{"compound": "CuCrHfS₄", "space_group": "Cm, No. 8", "method": "r2SCAN", "elastic constant (C11) [GPa]": 111, "elastic constant (C12) [GPa]": 34.5, "elastic constant (C13) [GPa]": 36.1, "elastic constant (C22) [GPa]": 150, "elastic constant (C23) [GPa]": 35.6, "elastic constant (C33) [GPa]": 127}
{"compound": "In₅Ga₂P₅As₂", "space_group": "R3m, No. 160", "system": "+0.75% biaxial strain in the (0001) plane", "method": "HSE06", "computed smallest direct gap [eV]": 0.876, "energy relative to the unstrained cell [meV/atom]": 1.287, "mean in-plane stress, positive in tension [GPa]": 1.091}